Ba$_3$InTc$_2$O$_9$ [P6$_3$/mmc] / DFT-r2SCAN / number of electrons in occupied 5p states per Ba atom 5.9 / centre of gravity of the occupied Ba 5p states with respect to the Fermi energy -11.98 eV / number of electrons in occupied 5s states per In atom 0.5 / centre of gravity of the occupied In 5s states with respect to the Fermi energy -7.12 eV / number of electrons in occupied 5p states per In atom 0.7 / centre of gravity of the occupied In 5p states with respect to the Fermi energy -4.98 eV
Fe$_4$Ni$_{15}$Ru [P4/mmm] / DFT-r2SCAN / magnetic moment at the Ru site 1.69 Bohr magnetons
Tl$_2$PuBr$_6$ [P$\bar{3}$1m] / r2SCAN+rVV10 shifted to the HSE06 gap / theoretical offset of the absorption onset above the band gap 0.49 eV / direct optical absorption onset E$_{onset}$ at 10 μm⁻¹ 2.86 eV / direct absorption coefficient at 589 nm 4.6 per μm / theoretical maximum power conversion efficiency of a 0.5 μm thick solar cell from direct absorption 18.2 %
ferroelectric orthorhombic hafnium(IV) oxide, point defect $\mathrm{La_{Hf}}$ / DFT-HSE06 / zero-phonon line for electron capture in charge state 0 5.36 eV / Franck–Condon relaxation energy on electron trapping by the 0 charge state 1.49 eV / average phonon energy for electron capture in charge state 0 71 meV / lower-bound estimate of the Huang–Rhys parameter S for electron trapping in charge state 0 21.0 / classical electron capture barrier ΔE$_b$ (initial charge 0) 2.52 eV / free-to-bound emission peak (radiative electron capture, initial q = 0) 3.87 eV